* monoclinic CaPZn₂ (Cm): PET-OMat-S (machine-learned potential) unit cell volume 166.9 Å³, number of formula units Z 2
* SnSiO4 (P21): MACE-MPA-0 (machine-learned potential) volume of the conventional unit cell 188.8 Å³, number of atoms in the cell 12
* BAl2NP2 (P3m1): PBEsol+D3(BJ) unit-cell volume (6 atoms) 82.17 Å³
* orthorhombic Ca₂LuO₅Tl (Cmc2₁): r²SCAN unit-cell volume 497.5 Å³, number of atoms in the cell 36
* cubic AlNbO₄ (F4̄3m): r²SCAN cell volume V 565.9 Å³, number of atoms in the cell 24
* rhombohedral AgInTe₂ (R3m): GGA-PBE conventional cell volume (hexagonal axes, 12 atoms) 422.8 Å³
* orthorhombic InN₄Sc₂Y (Cmmm): rMS-RPBEl unit cell volume (16 atoms) 204.9 Å³
* TlBaF5 (Pnma): r2SCAN+rVV10 cell volume V 406.6 Å³, number of formula units Z 4, volume per atom 14.52 Å³
* monoclinic Br₈Cd₂Pd (C2/m): r2SCAN+rVV10 cell volume V 660.9 Å³, number of atoms in the cell 22
* Li4FeF7 (F-43m): GGA-PBEsol volume of the conventional unit cell (Z = 4) 592.6 Å³
* Cu6Sn (R-3m): GFN1-xTB (tight binding) conventional cell volume (hexagonal axes, 21 atoms) 295.3 Å³
* tetragonal AlCuOs (P4/nmm): r²SCAN unit cell volume 78.75 Å³, number of formula units Z 2